Computed values

Calculations on CdSiNSb (P3m1) with MACE-MPA-0 (machine-learned potential) yield a unit cell volume of 86.58 Å³ and a number of formula units Z of 1.
With HISS+SOC, we obtain for In6P3Sb2As (C2/m) a unit cell volume (Z = 2) of 553.6 Å³.
Calculations on Ga₄TeSe₃ (Cm) with PBE+D3(BJ) yield a unit cell volume of 830.3 Å³ and a number of formula units Z of 4.
With PET-OMat-S (machine-learned potential), we obtain for CSi₇ (Amm2) a volume of the unit cell of 281.4 Å³, a number of formula units Z of 2 and a volume per atom of 17.59 Å³.
With r2SCAN meta-GGA, we obtain for ZrWSe₄ (Pc) a unit-cell volume of 269.8 Å³ and a number of atoms in the cell of 12.
With r2SCAN meta-GGA, we obtain for K2NiF4-type Rb₂MgF₄ (I4/mmm) a unit cell volume (Z = 2) of 226.4 Å³.
Calculations on BAlP₂ (P4̄m2) with GGA-PBEsol yield a unit cell volume of 62.82 Å³, a number of formula units Z of 1 and a volume per atom of 15.71 Å³.
With PET-MAD-S 1.6 (machine-learned potential), we obtain for hexagonal lithium peroxide (P6₃/mmc) a unit-cell volume of 63.04 Å³, a number of atoms in the cell of 8 and a volume per atom of 7.880 Å³.
Calculations on yellow-phase cesium tin iodide with LAK yield a unit cell volume (20 atoms) of 936.2 Å³ and a volume per atom of 46.81 Å³.
With r2SCAN meta-GGA, we obtain for Mg₂Y₃Ag (P4/mmm) a cell volume (6 atoms) of 157.6 Å³ and a volume per atom of 26.27 Å³.
Calculations on Gd₃Nb₄O₃ (C2/m) with r2SCAN meta-GGA yield a unit-cell volume (Z = 4) of 688.4 Å³.
Calculations on MnCoGa (I4̄m2) with r2SCAN meta-GGA yield a volume of the conventional unit cell of 86.70 Å³ and a number of formula units Z of 2.
Calculations on LiHf2N3 (P-3m1) with r2SCAN meta-GGA yield a unit cell volume of 68.67 Å³ and a number of formula units Z of 1.
With DFT-LDA, we obtain for CaHgNi₄ (F4̄3m) a unit cell volume (Z = 4) of 320.8 Å³.
Calculations on Ca₆S₅ (C2/m) with SOGGA yield a volume of the conventional unit cell of 529.5 Å³ and a number of formula units Z of 2.
With r2SCAN+U, we obtain for beta′-molybdenum trioxide a unit-cell volume of 428.2 Å³ and a number of atoms in the cell of 32.
With HSE06+D3, we obtain for β-lead(II) oxide (Pbcm) a volume of the unit cell of 147.8 Å³ and a number of formula units Z of 4.
With r2SCAN meta-GGA, we obtain for Ba₂V₃O₉ (P2₁) a unit cell volume (28 atoms) of 417.5 Å³.
With r2SCAN+D4, we obtain for P (P63/mmc) a cell volume V (4 atoms) of 98.04 Å³.
With MACE-MPA-0 (machine-learned potential), we obtain for Hf₅ZrO₆ (P6̄) a conventional cell volume (Z = 1) of 153.4 Å³.
With r2SCAN meta-GGA, we obtain for Ga3BN3P (P3m1) a volume of the conventional unit cell of 92.66 Å³ and a number of formula units Z of 1.
With PET-MAD-S 1.6 (machine-learned potential), we obtain for CsKAl₂Pb₂ (P4mm) a cell volume of 206.9 Å³ and a number of formula units Z of 1.
With r2SCAN meta-GGA, we obtain for YSc5N6 (P-3m1) a unit-cell volume (Z = 1) of 143.8 Å³.
With r2SCAN+rVV10, we obtain for K₂Hg₆Sn (P3̄m1) a cell volume (Z = 1) of 250.7 Å³ and a volume per atom of 27.86 Å³.
Calculations on strontium arsenide (P3̄m1) with GGA-PBEsol yield a cell volume V (Z = 1) of 157.9 Å³ and a volume per atom of 31.58 Å³.
With r2SCAN+SOC, we obtain for antimony (Im3̄m) a unit cell volume (2 atoms) of 53.86 Å³.
With PET-OMAD-S (machine-learned potential), we obtain for BeCdZnTe3 (P3m1) a unit cell volume (Z = 1) of 167.9 Å³.
With GGA-PBEsol, we obtain for CuMn₂InTe₄ (I4̄2m) a conventional cell volume (16 atoms) of 465.4 Å³.
Calculations on InGa2As3 (P63mc) with GGA-PBEsol yield a unit cell volume of 294.5 Å³ and a number of formula units Z of 2.
With r2SCAN meta-GGA, we obtain for Li4Ag3Ge (Pmmn) a conventional cell volume (16 atoms) of 248.3 Å³.
With r2SCANh, we obtain for HgHfO₃ (R3̄c) a cell volume V (hexagonal axes, Z = 6) of 388.8 Å³ and a volume per atom of 12.96 Å³.
Calculations on Sc6Fe3Zn3B2C (C2/m) with GGA-PBEsol yield a conventional cell volume (Z = 2) of 457.8 Å³ and a volume per atom of 15.26 Å³.